DFT (PBEsol) predicts that fluorite-type Sn2Pt (-1.5% [111] uniaxial strain) has a resistivity from phonons at 300 K (in the basal plane) of 11.50 μΩ cm, a resistivity from phonons at 300 K (along c) of 11.76 μΩ cm, an electron-phonon coupling constant λ of 0.338 and an electrons' mean free path at 300 K of 13.57 nm.
DFT (PBEsol) gives L12 Pd3Ti (Pm-3m, no. 221) (-0.8% [001] uniaxial strain) a resistivity from phonons at 300 K (in the basal plane) of 11.40 μΩ cm, a resistivity from phonons at 300 K (along c) of 12.04 μΩ cm, an electron-phonon coupling constant λ of 0.067 and an electrons' mean free path at 300 K of 43.99 nm.